Computed values

With DFT (r2SCAN), we obtain for Pd₈Pt₂In (space group C2/m) a lightness (L*) of 86, a colour parameter a* of 1, a CIELAB b* of 4 and a chroma (C*ab) of 4.
With DFT (r2SCAN), we obtain for stillwellite-type BaBAsO₅ a highest polar longitudinal optical phonon frequency of 1120 cm-1.